First-principles data

1. c-In$_2$O$_3$, As-on-In substitution, Wyckoff 8a (0, 0, 0), at the chemical potential limit that most favors the defect: r2SCAN with HSE06 band edges (remark: further charges may be stable) defect formation energy of the +2 charge state for E$_F$ at the valence band edge -3.92 eV